First-principles data

Formula  Space group  Theory  Result
Al2Ru  I4/mmm, no. 139  HSEsol  unit cell volume 80.39 Å³; number of formula units Z 2
Pb2Bi2Te4S  P-3m1  r2SCAN+rVV10  unit cell volume 295.2 Å³; number of atoms in the cell 9; volume per atom 32.80 Å³
Sr2AsI  R-3m, no. 166  r2SCAN+rVV10  cell volume (hexagonal axes) 424.9 Å³; number of formula units Z 3
Co3TiB  Pm-3m, no. 221  HISS  unit-cell volume (5 atoms) 50.51 Å³
Bi2Cd2RbCs  P4mm, no. 99  GGA-PBEsol  unit cell volume 218.9 Å³; number of formula units Z 1
Na2K2OI2  I4/mmm, no. 139  GGA-PBEsol  cell volume V (14 atoms) 421.3 Å³
wurtzite CdSe  P63mc  GGA-PBEsol  cell volume (4 atoms) 112.1 Å³; volume per atom 28.02 Å³
Ga3Al2N2Sb3  R3m  r²SCAN  volume of the conventional unit cell (hexagonal axes) 644.7 Å³; number of formula units Z 3
RuPd  P4/nmm  revTPSS  volume of the conventional unit cell 56.18 Å³; number of formula units Z 2
PbNiRuCd  F-43m, no. 216  DFT-LDA  unit-cell volume 250.8 Å³; number of formula units Z 4
Cd2STe  P3m1, no. 156  GAM  volume of the unit cell (8 atoms) 259.9 Å³
A15 Zr3Au  Pm-3n  optB86b-vdW  unit-cell volume 164.4 Å³; number of atoms in the cell 8